Calculated properties

AgCuVSO3 in P1 by MACE-MPA-0 (machine-learned potential) -> unit-cell volume 122.4 Å³, number of atoms in the cell 7, volume per atom 17.49 Å³
Li2HfMoO4 in P-6m2 by DFT (PBEsol) -> unit-cell volume (Z = 1) 76.94 Å³
InVO4 in Cmcm by PET-OMAD-S (machine-learned potential) -> unit-cell volume 326.8 Å³, number of formula units Z 4
HfSn3Zr4C2 in Fmmm by DFT (PBEsol) -> unit-cell volume (40 atoms) 772.3 Å³, volume per atom 19.31 Å³
Li2Ag4Te3 in P2/c by r²SCAN+D4 -> unit-cell volume 425.0 Å³, number of formula units Z 2
InGaS3 in R3c by r2SCAN meta-GGA -> unit-cell volume (hexagonal axes) 606.1 Å³, number of atoms in the cell 30
Sc3B4O in R-3m by r2SCAN meta-GGA -> unit-cell volume (hexagonal axes, 24 atoms) 246.2 Å³
Cd3S2Se in I-4m2 by MACE-MPA-0 (machine-learned potential) -> unit-cell volume 330.5 Å³, number of atoms in the cell 12, volume per atom 27.54 Å³
Hf3Ga3AlTl5 in F222 by SevenNet-0 (machine-learned potential) -> unit-cell volume (48 atoms) 1034 Å³
FeIrSi2 in P4/mmm by HSE06 hybrid DFT -> unit-cell volume 46.90 Å³, number of atoms in the cell 4
ordered Cs0.5Rb0.25K0.25F in P2/m by DFT (PBEsol) -> unit-cell volume 186.4 Å³, number of atoms in the cell 8
manganese(III) arsenate in Cmcm by DFT (PBE) -> unit-cell volume 291.3 Å³, number of atoms in the cell 24